First-principles data

Ca3SnTe4 (No. 123) by r2SCAN -> magnetization M 0.0 μB per atom
ZrNb3Co8 (P3m1) by r2SCAN -> magnetization M 1.0 μB per atom
Sr2SnSe4 (No. 40) by r2SCAN+rVV10 -> magnetization M 0.0 μB per atom
La3AlC3 (Pmma) by r2SCAN -> magnetization M 0.0 μB per atom
CoPt2 (No. 139) by r2SCAN -> magnetization M 0.9 μB per atom
Zr3PbB5 (No. 187) by r2SCAN -> magnetization M 0.0 μB per atom
UFeS3 (Cmcm) by PBEsol+SOC -> magnetization M 0.4 μB per atom
VIBr3 (Pmn21) by r2SCAN+U+rVV10 -> magnetization M 0.2 μB per atom